Simulation summary

compound	space group	system	method	result
PdCu3(110) (Pm-3m)/GaN(11-20) (P63mc) stack	-	-	r2SCAN+rVV10	shortest nearest-neighbor distance across the interface 1.96 Å; interface dipole potential step ΔV -0.195 eV
Ba2Sc2O5	P4/mmm	-	PBEsol	lowest optical-branch frequency at the BZ center (negative for an imaginary mode) 68.13 1/cm
Ni3InSn2	P6/mmm	-	PBEsol	compression modulus 127 GPa
LaNiRu	Imma	-	r²SCAN	fractional change in magnetic moment per fractional change in volume 7.20; bulk modulus under hydrostatic loading 125 GPa
LaYZnIn	F-43m	-	r²SCAN	imaginary dielectric function ε_2 (interband only) at 0.5 eV 40; imaginary dielectric function ε_2 (interband only) at 0.75 eV 25; imaginary dielectric function ε_2 (interband only) at 1 eV 23; imaginary dielectric function ε_2 (interband only) at 1.25 eV 28; imaginary dielectric function ε_2 (interband only) at 1.5 eV 32; imaginary dielectric function ε_2 (interband only) at 2 eV 23
Y4Si2O7S3	I41/amd	hydrogen interstitial, in the growth that favours it most	r2SCAN with HSE06 band edges	defect formation energy at mid-gap 1.21 eV
HfZrPtCu	Amm2	-	r²SCAN	ΔE_f -0.7 eV atom⁻¹
CrCoP	Pnma	-	r²SCAN	electric field gradient V_zz at Cr -2.16 ×10²¹ V/m²; electric field gradient asymmetry η at the chromium nucleus 0.14; magnitude of C_Q(Cr) 7.82 MHz; frequency of the uppermost Cr NQR line 3.92 MHz; electric field gradient V_zz at Co 2.45 ×10²¹ V/m²; electric field gradient asymmetry η at the cobalt nucleus 0.62
LaRhGa2	Cmcm	-	r²SCAN	ΔE_f -0.8 eV atom⁻¹
MnPt5(010) slab	Cmmm	-	r²SCAN	work function φ 5.5 eV
CaCuP2	Fmm2	-	r²SCAN	unscreened Drude plasma energy 3.49 eV; lowest bare plasma energy over all polarisations 1.40 eV; lowest-energy plasmon 16.68 eV; Q_LSP (−ε′/ε″) at 633 nm 0.05; absorptance averaged over the solar spectrum in the opaque limit 57 %
K2MgH3F	Immm	+2% biaxial strain in the (001) plane, other dimensions held	PBEsol	static dielectric constant 8